Simulation summary

formula & space group & case & functional & remark & result \\
\hline
Sr3W2O9 & C2/c & V on W's site, in the growth that favours it most & r²SCAN with HSE06 band edges & further charges may be stable & formation energy for E$_{F}$ in the middle of the band gap 0.83 eV \\
ordered Rb$_{1.5}$K$_{0.5}$AuAs & Pm, No. 6 & - & r²SCAN+rVV10 shifted to the HSE06 gap & - & n (λ = 589 nm, E at 35° to a) 2.63; n(589 nm) at 51° from c 3.46; n (E ∥ b, λ = 589 nm) 3.49 \\
V$_{4}$AuC$_{2}$S & P-6m2, No. 187 & - & MACE-MPA-0 (machine-learned potential) & - & polycrystalline shear modulus in the Voigt-Reuss-Hill approximation 73.20 GPa; E$_{Hill}$ 193.5 GPa; elastic constant C$_{11}$ 286.8 GPa; elastic constant C$_{12}$ 109.5 GPa; elastic constant C$_{13}$ 137.8 GPa; elastic constant C$_{33}$ 287.7 GPa \\
DyAgCu3Au & Cm & - & PBEsol & - & total magnetic moment per atom 0.80 μB per atom \\